DFT results

We ran r²SCAN+rVV10 on AgCuS(100)/KYS2(0001) and found that its work of separation is 0.597 J/m², its shortest distance across is 2.50 Å and its interface dipole is 3.06 eV.